Computed values

With HSE06 with spin-orbit coupling where it matters, at 300 K, we obtain for ZnSnN2 (P-4m2, #115) a density of states effective mass for electrons mde with the HSE06 hybrid functional of 0.11 m₀.